Simulation summary

TaSnS₂Se₂ (C2/m, no. 12) by rVV10 → unit cell volume (12 atoms) 277.7 Å³
NiAgRu3 (Cm) by MACE-MPA-0 (machine-learned potential) → unit cell volume 140.8 Å³, number of formula units Z 2
Li2TiF6 (P-31m) by r2SCAN meta-GGA → unit cell volume 90.45 Å³, number of formula units Z 1
CuHgMn₂O₆ (P1̄, no. 2) by r²SCAN+U → unit cell volume 215.4 Å³, number of atoms in the cell 20
Mg₂Zn₃S₄Te (R3m, no. 160) by HSE06 hybrid DFT → unit cell volume (hexagonal axes) 685.2 Å³, number of formula units Z 3
PdNb₂Te₆ (C2/m, no. 12) by r²SCAN+rVV10 → unit cell volume (18 atoms) 491.4 Å³
HgBe₇S₆Te₂ (P3m1, no. 156) by GGA-PBEsol → unit cell volume 277.0 Å³, number of atoms in the cell 16
In₄SSeTe₄ (Pm, no. 6) by BEEF-vdW → unit cell volume 324.2 Å³, number of formula units Z 1, volume per atom 32.42 Å³
barite-type CaSO4 (Pnma) by r2SCAN meta-GGA → unit cell volume 282.5 Å³, number of formula units Z 4
Bi₄Ti₃O₁₂ (Cc, no. 9) by r2SCAN meta-GGA → unit cell volume (Z = 4) 977.4 Å³
Y₇Ir₁₆O₄₅(BO₃) (P31m, no. 157) by r2SCAN meta-GGA → unit cell volume (Z = 1) 889.9 Å³
Nb₄RuIrCo₆ (P2/m, no. 10) by r2SCAN meta-GGA → unit cell volume (12 atoms) 158.8 Å³
Li₂TaNbO₆ (R3, no. 146) by SevenNet-l3i5 (machine-learned potential) → unit cell volume (hexagonal axes) 330.5 Å³, number of formula units Z 3
In₃ScAl₂N₆ (Cm, no. 8) by GGA-PBE → unit cell volume (Z = 2) 332.7 Å³, volume per atom 13.86 Å³
C₃H₉Br₂IS (C2/c, no. 15) by PET-MAD-S 1.6 (machine-learned potential) → unit cell volume (128 atoms) 2045 Å³
rock-salt YN (Fm-3m) by DFT-LDA → unit cell volume 111.3 Å³, number of formula units Z 4
PbHgSeTe (R3m, no. 160) by vdW-DF → unit cell volume (hexagonal axes, Z = 3) 396.2 Å³
RbSiF5 (P212121) by r²SCAN+rVV10 → unit cell volume 392.8 Å³, number of atoms in the cell 28, volume per atom 14.03 Å³
Y₂MnIr₄Ge₃ (P4̄m2, no. 115) by r2SCAN meta-GGA → unit cell volume (10 atoms) 176.8 Å³
Mn2CoGa (Cmcm) by r2SCAN meta-GGA → unit cell volume 209.0 Å³, number of atoms in the cell 16, volume per atom 13.06 Å³
Sr2Ag8ZnHg (P-6m2) by PET-MAD-S 1.6 (machine-learned potential) → unit cell volume 261.3 Å³, number of formula units Z 1
Rh₃IrAl₄ (P4/mmm, no. 123) by r2SCAN meta-GGA → unit cell volume 106.0 Å³, number of formula units Z 1, volume per atom 13.25 Å³
Ba₂Au₃Bi₃O₈ (R32, no. 155) by GGA-PBE → unit cell volume (hexagonal axes) 834.9 Å³, number of atoms in the cell 48
GaP3N6 (P21/c) by r²SCAN+rVV10 → unit cell volume (40 atoms) 432.4 Å³, volume per atom 10.81 Å³